DFT results

DFT-HSE06 predicts that Cu2HgSiS4 [I-42m] has a unit cell volume (Z = 2) of 312.1 Å³.
DFT-r2SCAN gives Ba2LaOsO6 [Fm-3m] a unit cell volume (40 atoms) of 636.4 Å³.
r²SCANh gives triclinic Tl$_{2}$Cd$_{23}$Be$_{5}$S$_{30}$ [P1, #1] a unit cell volume (Z = 1) of 1400 Å³ and a volume per atom of 23.33 Å³.
r²SCAN+rVV10 predicts that cubic NaAgTe [F-43m, #216] has a unit cell volume (Z = 4) of 319.4 Å³ and a volume per atom of 26.62 Å³.
DFT-r2SCAN predicts that hexagonal Ta$_{2}$NbN$_{3}$ [P-62c, #190] has a unit cell volume (12 atoms) of 136.8 Å³.
DFT-PBEsol gives hcp Mg a unit cell volume of 44.98 Å³, a number of atoms in the cell of 2 and a volume per atom of 22.49 Å³.
optB86b-vdW predicts that PdTeSe [P21/m] has a unit cell volume (6 atoms) of 133.5 Å³.
DFT-r2SCAN gives NaLi2Br3 [P-3m1] a unit cell volume of 134.8 Å³ and a number of atoms in the cell of 6.
SevenNet-0 (machine-learned potential) predicts that AuCu2Ti [F-43m] has a unit cell volume (16 atoms) of 234.1 Å³.
DFT-r2SCAN predicts that ZrTa3Si4 [Pm] has a unit cell volume of 125.6 Å³ and a number of atoms in the cell of 8.
DFT-r2SCAN gives monoclinic AgCO$_{2}$ [P2$_{1}$/c, #14] a unit cell volume of 194.4 Å³ and a number of atoms in the cell of 16.
PET-MAD (a learned potential that was trained on r²SCAN), at its own relaxed structure and not DFT's gives ScAg2 [I4/mmm] a unit cell volume (Z = 2) of 112.3 Å³ and a volume per atom of 18.72 Å³.
DFT-PBEsol gives TaRuCu3Pt [R3m] a unit cell volume (hexagonal axes, Z = 3) of 239.1 Å³ and a volume per atom of 13.28 Å³.
DFT-HSE06 predicts that Cs3KAu2P2 [Pm] has a unit cell volume (8 atoms) of 273.6 Å³.
DFT-r2SCAN predicts that hexagonal BaGe$_{5}$ [P6/mmm, #191] has a unit cell volume of 137.1 Å³ and a number of atoms in the cell of 6.
r²SCAN+rVV10 gives rhombohedral NaCu$_{2}$S$_{2}$ [R-3m, #166] a unit cell volume (hexagonal axes, Z = 3) of 267.1 Å³.
r²SCAN+D3(BJ) gives orthorhombic La$_{6}$GeSb$_{2}$ [Amm2, #38] a unit cell volume of 564.2 Å³ and a number of atoms in the cell of 18.
DFT-r2SCAN predicts that Cr2MnC2 [Cmcm] has a unit cell volume of 181.8 Å³ and a number of atoms in the cell of 20.
DFT-r2SCAN predicts that monoclinic MgCdZnO$_{3}$ [P2$_{1}$/m, #11] has a unit cell volume (Z = 2) of 128.6 Å³.
DFT-r2SCAN predicts that cubic CoAl$_{2}$ [Fm-3m, #225] has a unit cell volume of 176.9 Å³, a number of formula units Z of 4 and a volume per atom of 14.74 Å³.
PET-OMat-S+D3(BJ) (machine-learned potential) predicts that orthorhombic CdHgSeTe [Pmm2, #25] has a unit cell volume (4 atoms) of 128.0 Å³ and a volume per atom of 31.99 Å³.
DFT-PBEsol gives trigonal Ga$_{3}$P$_{2}$As [P3m1, #156] a unit cell volume (Z = 1) of 125.5 Å³.
DFT-r2SCAN predicts that rhombohedral Ni$_{5}$Be$_{3}$Si$_{4}$ [R-3m, #166] has a unit cell volume (hexagonal axes, Z = 3) of 392.4 Å³.
DFT-r2SCAN predicts that orthorhombic SrPd [Cmcm, #63] has a unit cell volume of 217.1 Å³ and a number of atoms in the cell of 8.